Hf3PtAl3Ge2 (P-62m), (10-10) surface, 17.6 Å film
functional: SG4
work function: 3.61 eV

triclinic Lu₈Y₇TiO₃₂ (P1)
functional: r2SCAN meta-GGA
net moment: 0.00 μB per atom

tetragonal SnRh₃La₂Ge₄ (P-4m2)
functional: r2SCAN meta-GGA
density: 8.38 g/cm³

Cd2SeS (P3m1)
functional: r²SCAN+rVV10
energy of formation: -0.75 eV per atom

tetragonal Mo₅Ta₄Zr (P4/mmm)
functional: r2SCAN meta-GGA
absorption of a small sphere in water (400 to 700 nm): 14 μm²/μm³
absorption of a small sphere in water (700 to 1350 nm): 3.9 μm²/μm³

orthorhombic ordered Rb₀.₅Li₀.₅HoO₂ (Cmcm)
functional: r2SCAN meta-GGA
electron mass (along a): 0.42 m_e
electron mass (along b): 0.96 m_e
electron mass (along c): 1.4 m_e

trigonal PdFe₂ (P-3m1), on the lattice of Fe2Ni
functional: r2SCAN meta-GGA
net moment: 2.06 μB per atom

Ruddlesden-Popper barium orthostannate, electrons in the conduction band
functional: r²SCAN + SOC
Seebeck coefficient at 600 K (doping 1e+18 per cm³): -467 μV/K
Seebeck coefficient at 600 K (doping 1e+19 per cm³): -273 μV/K
Seebeck coefficient at 600 K (doping 1e+20 per cm³): -107 μV/K

orthorhombic BaSi₂O₂N₂ (Cmc2₁)
functional: r2SCAN meta-GGA
mean Bader charge (Ba): 1.62 e
mean Bader charge (Si): 3.23 e
mean Bader charge (O): -1.62 e
mean Bader charge (N): -2.41 e

tetragonal AgZn₅ (P4/mmm)
functional: HISS
remark: without LO-TO splitting
top optical phonon: 174 cm⁻¹

monoclinic HfFeSr₂O₆ (C2/m)
functional: r²SCAN+U
net moment: 0.00 μB per atom

diamond cubic tin, at 300 K
functional: r2SCAN meta-GGA
lattice thermal conductivity: 23 W/(m K)
isotopically pure lattice thermal conductivity: 25 W/(m K)
lattice thermal conductivity in 100 nm grains: 6.9 W/(m K)
lattice thermal diffusivity: 20 mm²/s
isochoric heat capacity: 1.13 MJ/(m³ K)
heat capacity weighted anharmonic linewidth percent of frequency: 0.74
experiment: Sn (I41/amd): thermal conductivity = 62.3 W/(m K) (294 K, approximate value)

orthorhombic gadolinium oxycarbonate (Gd₂O₂(CO₃)) (Cmcm)
functional: r2SCAN meta-GGA
electrons per atom (filled shells, Gd 5d): 1.2
band centre from the valence band top (filled shells, Gd 5d): -2.46 eV
electrons per atom (filled shells, Gd 4f): 7.1
band centre from the valence band top (filled shells, Gd 4f): -2.28 eV
electrons per atom (filled shells, C 2p): 1.4
band centre from the valence band top (filled shells, C 2p): -6.41 eV

orthorhombic lithium antimonate (LiSbO₃) (Pnna)
functional: r²SCAN shifted to the HSE06 gap
refractive index at 589 nm (along a): 1.91
refractive index at 589 nm (along b): 1.83
refractive index at 589 nm (along c): 1.87

orthorhombic Ga₂CuIr (Cmme)
functional: r2SCAN meta-GGA
unscreened plasma energy of free electrons: 2.19 eV
least unscreened plasma energy over polarisations: 1.99 eV
lowest plasmon: 18.00 eV
interband onset: 0.42 eV
sunlight absorbed by an opaque piece: 48 %
daylight through a 10 nm film: 18 %

Mo2TeSe2S (P3m1), electrons
functional: r²SCAN + SOC
remark: The undoped crystal's own electrons and holes change the coefficient by 10 μV/K or more up to 10²⁰ per cm³ at 300 K, up to 10²⁰ at 600 K and up to 10²⁰ at 900 K, and the second set's often at heavier doping and lower temperature too. Those values, of which some even have their sign reversed, hang on the overlap, and on giving electrons and holes the same relaxation time. r2SCAN can close a real gap. HSE06 gives these bands no gap
Seebeck coefficient at 900 K (doping 1e+18 per cm³): 2 μV/K
Seebeck coefficient at 900 K (doping 1e+19 per cm³): 0 μV/K
Seebeck coefficient at 900 K (doping 1e+20 per cm³): -20 μV/K